{"formula": "Ba3C6F5", "sg": "P3m1", "xc": "r²SCAN", "volume of the conventional unit cell [Å³]": 205.2, "number of formula units Z": 1, "volume per atom [Å³]": 14.66}
{"formula": "lead ferrotantalate", "sg": "P4/mmm, no. 123", "xc": "RPBE", "volume of the conventional unit cell (Z = 1) [Å³]": 134.0, "volume per atom [Å³]": 13.40}
{"formula": "arsenic", "sg": "I4/mmm, no. 139", "xc": "GGA-PBE", "volume of the conventional unit cell (6 atoms) [Å³]": 125.2, "volume per atom [Å³]": 20.87}
{"formula": "rhombohedral sodium metaniobate", "sg": "R3c, no. 161", "xc": "GGA-PBE", "volume of the conventional unit cell (hexagonal axes, 30 atoms) [Å³]": 370.0}